Calculated properties

r2SCAN predicts that a (110)-oriented surface of Ge7Si25 (space group P1, no. 1) (top layer Ge2Si6, then 8 Si, from the bulk band edges) has a surface ionization energy of 4.92 eV.